[r²SCAN+rVV10] C12H8FeN4S2 (#15): single-crystal elastic constant C46 = -1.0 GPa
[DFT (r2SCAN)] Al11 Ba1 (#141): single-crystal elastic constant C11 = 109 GPa, single-crystal elastic constant C12 = 55.1 GPa, single-crystal elastic constant C13 = 46.5 GPa, single-crystal elastic constant C33 = 117 GPa, single-crystal elastic constant C44 = 28.0 GPa, single-crystal elastic constant C66 = 36.3 GPa
[r²SCAN+rVV10] tin sesquisulfide (Sn2S3) (#11): single-crystal elastic constant C46 = 9.6 GPa
[r²SCAN+U] Ga2 In1 Mo1 O6 (#15): single-crystal elastic constant C46 = 8.8 GPa
[DFT (r2SCAN)] Ag7 Al5 Sr1 (#44): single-crystal elastic constant C44 = 33.4 GPa, single-crystal elastic constant C55 = 23.8 GPa, single-crystal elastic constant C66 = 21.9 GPa
[DFT (r2SCAN)] Ag1 Ir5 Y6 (#71): single-crystal elastic constant C11 = 195 GPa, single-crystal elastic constant C12 = 101 GPa, single-crystal elastic constant C13 = 88.2 GPa, single-crystal elastic constant C22 = 168 GPa, single-crystal elastic constant C23 = 100 GPa, single-crystal elastic constant C33 = 197 GPa
[r²SCAN+rVV10] Mn1 Nb1 S4 (#10): single-crystal elastic constant C46 = -0.9 GPa
[DFT (r2SCAN)] Ba3VO6 (Cmc21): single-crystal elastic constant C44 = 28.3 GPa, single-crystal elastic constant C55 = 27.3 GPa, single-crystal elastic constant C66 = 10.2 GPa
[DFT (r2SCAN)] barium iodate (Ba(IO3)2) (#15): single-crystal elastic constant C11 = 70.3 GPa, single-crystal elastic constant C12 = 20.9 GPa, single-crystal elastic constant C13 = 13.0 GPa, single-crystal elastic constant C22 = 25.7 GPa, single-crystal elastic constant C23 = 12.7 GPa, single-crystal elastic constant C33 = 69.3 GPa
[DFT (r2SCAN)] PdSiSe (Pca21): single-crystal elastic constant C11 = 231 GPa, single-crystal elastic constant C12 = 66.5 GPa, single-crystal elastic constant C13 = 61.5 GPa, single-crystal elastic constant C22 = 205 GPa, single-crystal elastic constant C23 = 51.5 GPa, single-crystal elastic constant C33 = 243 GPa
[DFT (r2SCAN)] La3Cu4Al2 (C2/m): single-crystal elastic constant C46 = 3.7 GPa
[r²SCAN+rVV10] C10H8I3N2Sb (#2): single-crystal elastic constant C11 = 22.6 GPa, single-crystal elastic constant C12 = 25.5 GPa, single-crystal elastic constant C13 = 5.6 GPa, single-crystal elastic constant C22 = 59.3 GPa, single-crystal elastic constant C23 = 4.9 GPa, single-crystal elastic constant C33 = 18.4 GPa